Simulation summary

Q: What does r2SCAN + spin-orbit coupling give for Br$_{4}$LiNaSn (Imma, #74)?
A: The SOC-induced valence-band spin splitting is 0.00 meV, the VB spin-splitting coefficient α is 0.00 eV Å, the energy separation of the spin-split conduction bands is 0.00 meV and the spin-splitting coefficient α for conduction electrons is 0.00 eV Å.

Q: What does r2SCAN + spin-orbit coupling give for Zn3InAlO6 (R3m)?
A: The SOC-induced valence-band spin splitting is 0.00 meV and the energy separation of the spin-split conduction bands is 0.00 meV.

Q: What does r2SCAN + spin-orbit coupling give for C12H12N2O5 (P-1)?
A: The SOC-induced valence-band spin splitting is 0.00 meV, the VB spin-splitting coefficient α is 0.00 eV Å, the energy separation of the spin-split conduction bands is 0.00 meV and the spin-splitting coefficient α for conduction electrons is 0.00 eV Å.

Q: What does r2SCAN + spin-orbit coupling give for CH$_{3}$NH$_{3}$AsO$_{2}$·H$_{2}$O (P2$_{1}$, #4)?
A: The SOC-induced valence-band spin splitting is 0.00 meV and the energy separation of the spin-split conduction bands is 22 meV.

Q: What does r2SCAN + spin-orbit coupling give for K$_{2}$LiO$_{4}$V (C2/m, #12)?
A: The SOC-induced valence-band spin splitting is 0.00 meV, the VB spin-splitting coefficient α is 0.00 eV Å, the energy separation of the spin-split conduction bands is 0.00 meV and the spin-splitting coefficient α for conduction electrons is 0.00 eV Å.

Task: estimate the r2SCAN + spin-orbit coupling result for H$_{5}$As$_{3}$O$_{10}$ (triarsenic acid) (P$\bar{1}$, #2).
Answer: SOC-induced valence-band spin splitting 0.00 meV, VB spin-splitting coefficient α 0.00 eV Å, energy separation of the spin-split conduction bands 0.00 meV and spin-splitting coefficient α for conduction electrons 0.00 eV Å

Task: estimate the r2SCAN + spin-orbit coupling result for C$_{12}$H$_{22}$N$_{10}$O$_{8}$ (P$\bar{1}$, #2).
Answer: SOC-induced valence-band spin splitting 0.00 meV, VB spin-splitting coefficient α 0.00 eV Å, energy separation of the spin-split conduction bands 0.00 meV and spin-splitting coefficient α for conduction electrons 0.00 eV Å

Task: estimate the r2SCAN + spin-orbit coupling result for ameghinite (B$_{3}$H$_{4}$NaO$_{7}$).
Answer: SOC-induced valence-band spin splitting 0.00 meV, VB spin-splitting coefficient α 0.00 eV Å, energy separation of the spin-split conduction bands 0.00 meV and spin-splitting coefficient α for conduction electrons 0.00 eV Å

Q: What does r2SCAN + spin-orbit coupling give for BaBe2Si2O7 (Pnma)?
A: The SOC-induced valence-band spin splitting is 0.00 meV, the VB spin-splitting coefficient α is 0.00 eV Å, the energy separation of the spin-split conduction bands is 0.00 meV and the spin-splitting coefficient α for conduction electrons is 0.00 eV Å.

Q: What does r2SCAN + spin-orbit coupling give for Sr3GaN3 (R3m)?
A: The SOC-induced valence-band spin splitting is 15 meV and the energy separation of the spin-split conduction bands is 0.00 meV.

Q: What does r2SCAN + spin-orbit coupling give for C$_{2}$H$_{4}$Cl$_{2}$Pt (P$\bar{1}$, #2)?
A: The SOC-induced valence-band spin splitting is 0.00 meV, the VB spin-splitting coefficient α is 0.00 eV Å, the energy separation of the spin-split conduction bands is 0.00 meV and the spin-splitting coefficient α for conduction electrons is 0.00 eV Å.

Task: estimate the r2SCAN + spin-orbit coupling result for I$_{6}$K$_{2}$O$_{18}$Ti (R$\bar{3}$, #148).
Answer: SOC-induced valence-band spin splitting 0.00 meV, VB spin-splitting coefficient α 0.00 eV Å, energy separation of the spin-split conduction bands 0.00 meV and spin-splitting coefficient α for conduction electrons 0.00 eV Å